First-principles data

We ran r²SCAN+D3(BJ) on a sheet of Zr3S2Se4 (C2/m) (2 layers) and found that its energy of cleavage is 0.36 J m⁻².
We ran r²SCAN on YMg6Ag4 (P-6m2) and found that its Re ε_r at 633 nm wavelength is -9.3 and its optical dielectric constant (imaginary part, 633 nm) is 13.
We ran r²SCAN+rVV10 on Ge3AsP2 (C2/m) and found that its layer exfoliation energy is 18.4 meV/Å^2, its E_exfoliation is 61 meV/atom, its IE (monolayer) is 5.77 eV and its electron affinity (EA) of a single layer is 3.88 eV.
When K2LiNbS4 (P-1) is calculated with r²SCAN+rVV10, the average K Bader charge is 0.84 e, the average Li Bader charge is 0.89 e, the average Nb Bader charge is 1.92 e and the average S Bader charge is -1.12 e.
We ran r²SCAN+rVV10 shifted to the HSE06 gap on NpCl3F (C2/m) and found that its direct absorption onset at α = 1 μm⁻¹ is 3.32 eV, its calculated E_onset − E_g is 0.27 eV, its direct absorption onset at α = 10 μm⁻¹ is 4.66 eV, its α at 589 nm (direct transitions only) is 0.00 per μm and its limiting efficiency of a 0.5-micrometre-thick solar cell based on the direct absorption spectrum is 2.3 %.
We ran r²SCAN with HSE06 band edges on N on S's site in AgNiSbS3 (P212121) (site 4a at 0.16 0.12 0.91) and found that its charge-state transition level (+1/−1) referenced to the VBM is 0.46 eV and its charge-state transition level (+1/−1) under the CBM is 1.26 eV.
When BaCoF4 (Cmc21) is calculated with r²SCAN+D4, the calculated minimum direct band gap is 1.90 eV.
When a Ru_Al× center (site 1 of 2) in TiRu5Al4 (P4/mmm) (relative to the pure elements, supercell of 40 atoms) is calculated with HSE (remark: doubtful: it includes the strain energy of another functional's geometry), the energy of formation is 2.20 eV.
We ran r²SCAN on K4CaUSi4O14 (P-4n2) and found that its average K Bader charge is 0.88 e, its average Ca Bader charge is 1.66 e, its average U Bader charge is 3.09 e, its average Si Bader charge is 3.32 e and its average O Bader charge is -1.54 e.
We ran r²SCAN+rVV10 on SrAg2SiSe3S (P1) and found that its elastic stiffness constant C44 is 17.4 GPa, its elastic stiffness constant C55 is 13.4 GPa, its elastic stiffness constant C66 is 20.8 GPa, its elastic stiffness constant C14 is -0.5 GPa, its elastic stiffness constant C15 is 0.8 GPa and its elastic stiffness constant C16 is 8.4 GPa.
When Ti3Ru2Pd (P4/mmm) is calculated with r²SCAN, the K_0 is 203 GPa.
We ran r²SCAN on CoIr (R-3m) and found that its Co–Ir nearest-neighbor distance is 2.60 Å.